Task: estimate the the study of a defect (r2SCAN, along one configuration coordinate) result for an oxygen dopant on a germanium site in cubic Ge1 In4 S4 in No. 205.
Answer: defect luminescence FWHM at 300 K 0.24 eV and total Huang-Rhys (HR) factor of the defect centre 6.1

Task: estimate the the study of a defect (r2SCAN, along one configuration coordinate) result for a nitrogen dopant on a sulfur site in zinc-blende MgS.
Answer: defect luminescence FWHM at 300 K 0.56 eV and total Huang-Rhys (HR) factor of the defect centre 21.3

Q: What does the study of a defect (r2SCAN, along one configuration coordinate) give for a nitrogen dopant on a fluorine site in cubic F2 Mg1 in No. 205?
A: The defect luminescence FWHM at 300 K is 0.87 eV and the total Huang-Rhys (HR) factor of the defect centre is 38.2.